[DFT-PBEsol] Ag2NiO2 [R-3m]: cell volume V (hexagonal axes, 15 atoms) = 175.8 Å³
[MACE-MPA-0 (machine-learned potential)] NbO8ScTaY [P2]: cell volume V = 151.6 Å³, number of formula units Z = 1, volume per atom = 12.63 Å³
[WC] AuBr3Cs2Rb2 [Cmmm]: cell volume V (Z = 2) = 669.0 Å³
[DFT (r2SCAN)] Ba24MoO36Zr5 [P-3]: cell volume V (66 atoms) = 1207 Å³
[DFT (r2SCAN)] CoNbTi3 [C2/m]: cell volume V = 315.4 Å³, number of formula units Z = 4
[hybrid DFT (HSE06)] BiGaNa4O6 [C2]: cell volume V = 283.9 Å³, number of formula units Z = 2
[DFT (r2SCAN)] Cd3MnS4 [P-43m]: cell volume V = 195.5 Å³, number of formula units Z = 1, volume per atom = 24.44 Å³
[r2SCAN+rVV10] AgScTe2 [R-3m]: cell volume V (hexagonal axes, Z = 3) = 316.9 Å³
[r2SCAN+rVV10] C2NZr8 [C2/m]: cell volume V = 399.1 Å³, number of formula units Z = 2
[PET-OMAD-S (machine-learned potential)] R8 Ge [R-3]: cell volume V (hexagonal axes, 24 atoms) = 489.3 Å³
[DFT (r2SCAN)] chalcopyrite AgGaS2 [I-42d]: cell volume V = 344.0 Å³, number of formula units Z = 4, volume per atom = 21.50 Å³
[DFT-PBEsol] MnRu3Si4 [R3]: cell volume V (hexagonal axes, Z = 3) = 299.3 Å³, volume per atom = 12.47 Å³
[hybrid DFT (HSE06)] AlCuHg2Se4 [I-42m]: cell volume V = 407.7 Å³, number of formula units Z = 2
[DFT-PBEsol] delafossite CuInO2 [R-3m]: cell volume V (hexagonal axes) = 164.2 Å³, number of atoms in the cell = 12
[DFT-PBEsol] Ga3N8V3 [P-6]: cell volume V = 179.8 Å³, number of formula units Z = 1
[MACE-MPA-0 (machine-learned potential)] CuInNi4 [F-43m]: cell volume V (24 atoms) = 305.7 Å³
[DFT (LDA)] Cd4SSeTe2 [P3m1]: cell volume V = 230.5 Å³, number of formula units Z = 1, volume per atom = 28.81 Å³
[PBE+D4] Ga4Sb3Bi [P-4m2]: cell volume V = 238.5 Å³, number of atoms in the cell = 8, volume per atom = 29.82 Å³
[PET-MAD-S 1.6 (machine-learned potential)] B2Ga2InSb5 [R3m]: cell volume V (hexagonal axes, Z = 3) = 759.6 Å³, volume per atom = 25.32 Å³
[DFT (r2SCAN)] Ge5KPt2 [I4/mcm]: cell volume V (32 atoms) = 783.0 Å³
[DFT (r2SCAN)] ordered RbAuSe1.5S0.5 [Amm2]: cell volume V (16 atoms) = 467.4 Å³, volume per atom = 29.21 Å³
[DFT (r2SCAN)] YCuSn [P63mc]: cell volume V (6 atoms) = 129.1 Å³
[r2SCAN+rVV10] Au3Se5 [P1]: cell volume V (16 atoms) = 403.4 Å³
[DFT-PBEsol] AlAs2Ga5P4 [Cm]: cell volume V = 503.0 Å³, number of formula units Z = 2
[DFT (r2SCAN)] As2Cu2Sc [P-3m1]: cell volume V = 85.55 Å³, number of atoms in the cell = 5
[DFT (r2SCAN)] In4Sb3Se [I-42m]: cell volume V (Z = 2) = 561.5 Å³, volume per atom = 35.09 Å³
[PET-MAD-S 1.6 (machine-learned potential)] Sr2CdO3 [P-3m1]: cell volume V = 93.46 Å³, number of formula units Z = 1, volume per atom = 15.58 Å³
[r2SCAN+U] Cr5Mn2O12 [Cc]: cell volume V = 753.2 Å³, number of formula units Z = 4
[SevenNet-l3i5 (machine-learned potential)] CuGePd2 [Fm-3m]: cell volume V = 229.6 Å³, number of atoms in the cell = 16
[DFT (r2SCAN)] Cu2Ga4Zr3 [C2/m]: cell volume V = 302.4 Å³, number of formula units Z = 2
[MACE-MPA-0 (machine-learned potential)] AuCrTe4 [P2/m]: cell volume V (Z = 1) = 172.8 Å³, volume per atom = 28.81 Å³
[DFT-PBE] BMn2 [I4/mcm] (remark: doubtful): cell volume V (12 atoms) = 105.0 Å³, volume per atom = 8.753 Å³